Simulation summary

SrMg2Ag2Sn2 (R-3m, No. 166) was studied in r2SCAN, where its closest Ag–Sn contact distance equals 2.81 angstrom, its closest Mg–Ag contact distance equals 2.85 angstrom and its closest Sr–Sn contact distance equals 3.47 angstrom.